Calculated properties

At the r2SCAN meta-GGA level, YPt2In3 (P6/mmm) shows a density of states at the Fermi level of 0.37 per eV per atom.

According to r2SCAN+rVV10, BaSr2Ni (Cmcm) has a L* of 80, an a* value of 1, a CIELAB b* of 0.00 and a C* value in CIELAB color space of 1.